Q: What does r²SCAN give for tetragonal Pt2HgZn in P4/mmm, No. 123?
A: The heat of formation is -0.3 eV/atom.

Task: estimate the GW (G0W0 from PBE) result for orthorhombic Al3P2N in Imm2, No. 44 (remark: doubtful).
Answer: theoretical band gap 1.2 eV

Q: What does GGA-PBE give for a sheet of Al2GaSe2S?
A: The mixing energy relative to isostructural Ga3Se2S and Al3Se2S sheets is -8.812 meV atom⁻¹.

Q: What does DFT-LDA give for theta-Al2Cu (under an applied pressure of 6 GPa)?
A: The near-Fermi-level density of states (DOS, window half-width ≈ 0.2 eV) is 0.317 states/eV per atom.